Computed values

crystal; space group; case; functional; remark; result
TiNb2B4; Immm, no. 71; -; DFT-r2SCAN; -; "⟨V_Bader⟩(Ti) 8.5 Å^3; ⟨V_Bader⟩(Nb) 12.9 Å^3; ⟨V_Bader⟩(B) 9.3 Å^3"
Sr2TiRh4As3; P-4m2, no. 115; -; DFT-r2SCAN; -; "imaginary part of the interband dielectric function at 3 eV 13; imaginary part of the interband dielectric function at 5 eV 6.9"
Li12Mo5O17; P-1, no. 2; -; DFT-HSE06; -; calculated smallest direct band-gap energy E_g,dir 1.51 eV
rutile titanium dioxide; -; diffusion of interstitial Cu, +1 charge state; RPA+ on r²SCAN's orbitals; this method missed its lab check; [0 0 1] migration barrier 0.05 eV
vanadium dioxyfluoride; Cc, no. 9; -; DFT-r2SCAN; -; "modulus of elasticity in shear 42.5 GPa; Young's modulus E 85.9 GPa; Poisson's ratio 0.01; D_calc 3.47 g/cc; bulk modulus (K) 23.7 GPa; elastic anisotropy (universal index) 2.0"
ordered GaTe0.25S0.75; P3m1, no. 156; -1.5% biaxial strain in the (0001) plane; vdW-DF2; -; "E_strained − E_unstrained 3.745 meV atom⁻¹; average of the two in-plane principal stresses (tension taken as positive) -1.432 GPa"
KNaNpBr6; P-31c, no. 163; -; DFT-HSE06; -; calculated E_gap 3.08 eV
P42/nmc ZrO2(100) on F-43m InAs(110); -; -; r²SCAN+rVV10 with HSE06 band edges; -; "ΔE_v (film relative to the substrate) -3.29 eV; ΔE_c (film relative to the substrate) 2.11 eV"
YMgSi2; Pnma, no. 62; -; DFT-r2SCAN; -; "reflectivity for light of wavelength 450 nm 48 %; reflectivity for light of wavelength 550 nm 49 %; reflectivity for light of wavelength 633 nm 49 %; reflectivity for light of wavelength 650 nm 49 %"
Pb3Bi2Te6; R-3m, no. 166; -; DFT-HSE06; -; "calculated smallest direct band-gap energy E_g,dir 1.00 eV; calculated band gap including spin-orbit coupling 0.00 eV"
CaSc2ZrO6; R3; at 2.5 GPa; HSE06+BSE; -; "ground-state direct-exciton binding energy 0.904 eV; optical gap (lowest bright exciton) 5.293 eV; BSE refractive index at 589 nm 2.138"
CaPd8Cu4; I4/mmm, no. 139; -; DFT-r2SCAN; -; "V_zz at the Ca nucleus -0.30 ×10²¹ V/m²; quadrupole asymmetry parameter for calcium 0.00; absolute value of the nuclear quadrupole coupling constant of calcium 0.300 MHz; highest nuclear quadrupole resonance frequency of calcium 0.064 MHz; V_zz at the Cu nucleus 1.72 ×10²¹ V/m²; quadrupole asymmetry parameter for copper 0.33"
V2GaC(0001) [P6_3/mmc] on Te(10-10) [P3_121]; -; -; r²SCAN+rVV10; -; "smallest cross-interface atomic separation 2.53 Å; interface dipole Δ 0.32 eV"
Sr3Al4O9; P-1, no. 2; positive charge carriers (holes); HSE06 with spin–orbit coupling; The holes are so heavy that they may hop rather than move in bands, which the calculation assumes; "S at carrier concentration 1e+18 cm⁻³ and T = 300 K 750 μV/K; S at carrier concentration 1e+19 cm⁻³ and T = 300 K 551 μV/K; S at carrier concentration 1e+20 cm⁻³ and T = 300 K 353 μV/K; S at carrier concentration 1e+21 cm⁻³ and T = 300 K 158 μV/K"
Ca4NBiTe; Cmcm, no. 63; -; DFT-r2SCAN; -; "lowest zone-centre optic mode frequency (negative when imaginary) 64.94 1/cm; mean clamped-ion dielectric constant 7.677; directionally averaged long-wavelength refractive index 2.771"
Zn5Al2S8; I-4m2, no. 119; positive charge carriers (holes); HSE06 with spin–orbit coupling; -; "maximum power factor per unit relaxation time (PF/τ) at 300 K 20 ×10¹⁰ W/(m K² s); maximum power factor per unit relaxation time (PF/τ) at 600 K 39 ×10¹⁰ W/(m K² s); maximum power factor per unit relaxation time (PF/τ) at 900 K 48 ×10¹⁰ W/(m K² s)"
GaNb5O12; Cmmm, no. 65; -; DFT-r2SCAN; -; bulk modulus K 243 GPa
In(TeO3)F; Pnma; -; r²SCAN+rVV10; -; bulk modulus K 39 GPa
ScAl3Te6; R3, no. 146; -; SCAN+rVV10; -; V/N 27.6 Å³/atom
Sr3Ta5O15; P4/mbm, no. 127; -; DFT-r2SCAN; -; resistivity × MFP, worst axis 134 ×10⁻¹⁶ Ω m²
WHf3O8; P-6m2, no. 187; -; DFT (LDA); doubtful: it includes the strain energy of another functional's geometry; formation energy -2.86 eV per atom
trimanganese silicide; Pm-3n, no. 223; spins ferromagnetic; DFT (LDA); -; magnetization M 0.33 μ_B/atom
Hf6IrN; P-1, no. 2; -; DFT-r2SCAN; -; "V_zz at the N nucleus 1.54 ×10²¹ V/m²; quadrupole asymmetry parameter for nitrogen 1; absolute value of the nuclear quadrupole coupling constant of nitrogen 0.759 MHz; highest nuclear quadrupole resonance frequency of nitrogen 0.759 MHz"
Fm-3m Ag(111) on Pna21 MgGeN2(010); -; -; r²SCAN+rVV10; -; "smallest cross-interface atomic separation 2.34 Å; interface dipole Δ 0.242 eV"
Sc2Rh; I4/mcm, no. 140; -; DFT-r2SCAN; -; calculated E_gap 0.00 eV
Ba2Pt3CuSn4; P-4m2; -; DFT-r2SCAN; -; calculated E_gap 0.00 eV
ScCoC2; Amm2, no. 38; -; SevenNet-l3i5 (machine-learned potential); -; lowest zone-centre optic mode frequency (negative when imaginary) 185.8 1/cm
Sr10Bi4O3; I4/mmm, no. 139; -; r²SCAN+rVV10; -; "modulus of elasticity in shear 21.9 GPa; Young's modulus E 55.5 GPa; Poisson's ratio 0.27; D_calc 5.94 g/cc; bulk modulus (K) 38.1 GPa; elastic anisotropy (universal index) 0.92"
Ta2Ga; I4/mmm, no. 139; -; N12; -; V/N 16.8 Å³/atom
CoNiPd4; Cmmm; -; r²SCAN with spin–orbit coupling; -; "m_orb(Co) for M ∥ b 0.086 Bohr magnetons; m_orb(Ni) for M ∥ b 0.073 Bohr magnetons; local orbital moment on Co for spin quantisation along the a axis 0.084 Bohr magnetons; local orbital moment on Ni for spin quantisation along the a axis 0.077 Bohr magnetons"
Ta2MoC2; P4/nmm, no. 129; -; DFT-r2SCAN; -; "D_calc 13.25 g/cc; crystal binding energy relative to isolated atoms 7.91 eV per atom; DOS(E_F) 0.439 per eV per atom"
BaMgO2; P3_121, no. 152; -; GW (G0W0@r²SCAN); -; calculated E_gap 5.45 eV